Calculated properties

Compound & Symmetry & Functional & Remark & Result \\
\hline
NiMnO3 & R3 & GGA-PBEsol & - & volume of the conventional unit cell (hexagonal axes, Z = 6) 273.7 Å³ \\
BiTeCl & P63mc & PBE+D3(BJ) & - & volume of the conventional unit cell (Z = 2) 194.2 Å³ \\
tetragonal CaMg$_3$Si$_4$P$_8$ & P-4, No. 81 & r2SCAN meta-GGA & - & volume of the conventional unit cell 342.6 Å³; number of atoms in the cell 16 \\
WOCl4 & I4 & optB88-vdW & - & volume of the conventional unit cell (12 atoms) 279.6 Å³ \\
Na2Be(CO3)2 & C2 & r2SCAN meta-GGA & - & volume of the conventional unit cell 253.9 Å³; number of formula units Z 2 \\
orthorhombic SbB$_3$N$_4$ & Pmm2, No. 25 & GFN1-xTB (tight binding) & - & volume of the conventional unit cell (Z = 1) 106.9 Å³ \\
tetragonal BaLaFeO$_4$ & I4mm, No. 107 & r2SCAN meta-GGA & - & volume of the conventional unit cell 206.1 Å³; number of atoms in the cell 14; volume per atom 14.72 Å³ \\
BaMgTe2 & I-42d & HSE06+D3 & - & volume of the conventional unit cell (16 atoms) 548.8 Å³; volume per atom 34.30 Å³ \\
monoclinic CuMo$_2$O$_7$ & P2/c, No. 13 & r²SCAN+U & - & volume of the conventional unit cell 916.2 Å³; number of formula units Z 6; volume per atom 15.27 Å³ \\
tetragonal Ca$_2$PdH$_4$ & I4/mmm, No. 139 & DFT-LDA & - & volume of the conventional unit cell 159.0 Å³; number of atoms in the cell 14 \\
tetragonal Cd$_3$Mg$_2$S$_5$ & I-4m2, No. 119 & r2SCAN meta-GGA & - & volume of the conventional unit cell 485.2 Å³; number of formula units Z 2 \\
cubic Nb & Fm-3m, No. 225 & GFN1-xTB (tight binding) & - & volume of the conventional unit cell (4 atoms) 76.57 Å³ \\
Cs3Nb2Cl9 & P63/mmc & r²SCAN+rVV10 & - & volume of the conventional unit cell 809.2 Å³; number of formula units Z 2 \\
monoclinic In$_2$AlSb$_3$ & Cm, No. 8 & GGA-PBEsol & - & volume of the conventional unit cell 392.7 Å³; number of atoms in the cell 12 \\
tetragonal TaNbAu & P4/nmm, No. 129 & DFT-LDA & - & volume of the conventional unit cell (Z = 2) 102.1 Å³ \\
cubic Mg$_6$TlGaN & F-43m, No. 216 & PET-OMat-S (machine-learned potential) & - & volume of the conventional unit cell 681.2 Å³; number of atoms in the cell 36 \\
monoclinic AlTaN$_2$O & Cc, No. 9 & MACE-MPA-0+D3(BJ) (machine-learned potential) & doubtful: it relaxed to a cell whose proportions differ from the given one's by over 8% & volume of the conventional unit cell 322.6 Å³; number of atoms in the cell 20 \\
GaSbNP & P3m1 & DFT-LDA & - & volume of the conventional unit cell (Z = 2) 148.1 Å³; volume per atom 18.51 Å³ \\
tetragonal Y$_3$Co$_2$Ni & P4/mmm, No. 123 & r2SCAN meta-GGA & - & volume of the conventional unit cell 116.0 Å³; number of atoms in the cell 6; volume per atom 19.33 Å³ \\
triclinic C$_{12}$H$_{18}$ClIrO & P-1, No. 2 & r²SCAN+rVV10 & - & volume of the conventional unit cell (Z = 2) 617.8 Å³ \\
Pb5Bi2S8 & Cmcm & r2SCAN meta-GGA & - & volume of the conventional unit cell 1592 Å³; number of formula units Z 4; volume per atom 26.53 Å³ \\
cubic Mo$_3$Cr & Pm-3n, No. 223 & PET-OMAD-S (machine-learned potential) & - & volume of the conventional unit cell 116.3 Å³; number of formula units Z 2 \\
cubic Hf$_2$Mn$_6$B & Fm-3m, No. 225 & PET-OMat-S (machine-learned potential) & - & volume of the conventional unit cell 468.8 Å³; number of atoms in the cell 36; volume per atom 13.02 Å³ \\
ZrHf2GeO8 & Pmm2 & GGA-PBEsol & - & volume of the conventional unit cell 230.4 Å³; number of formula units Z 1 \\
tetragonal Sc$_3$FeRu$_4$ & P4/mmm, No. 123 & r2SCAN meta-GGA & - & volume of the conventional unit cell (Z = 1) 123.8 Å³ \\
monoclinic Li$_2$CdSiSe$_2$Te$_2$ & C2, No. 5 & AM05 & - & volume of the conventional unit cell (Z = 2) 429.5 Å³; volume per atom 26.84 Å³ \\
orthorhombic Tl$_2$GeClBr$_3$ & Immm, No. 71 & MACE-MPA-0 (machine-learned potential) & - & volume of the conventional unit cell 486.6 Å³; number of atoms in the cell 14; volume per atom 34.76 Å³ \\
GaAlO3 & R-3 & r²SCAN+D4 & - & volume of the conventional unit cell (hexagonal axes, Z = 6) 269.7 Å³ \\
NbTe4Br & C2/c & r²SCAN+D4 & - & volume of the conventional unit cell 747.6 Å³; number of atoms in the cell 24; volume per atom 31.15 Å³ \\
trigonal PtNi$_2$ & P-3m1, No. 164 & AM05 & - & volume of the conventional unit cell 36.52 Å³; number of formula units Z 1; volume per atom 12.17 Å³ \\
tetragonal Ca$_2$Sn$_2$Te$_3$Se & P4mm, No. 99 & r²SCAN+rVV10 & - & volume of the conventional unit cell 245.5 Å³; number of formula units Z 1; volume per atom 30.69 Å³ \\
trigonal GaAlSb$_2$ & P3m1, No. 156 & MS2 & - & volume of the conventional unit cell (4 atoms) 115.6 Å³; volume per atom 28.91 Å³ \\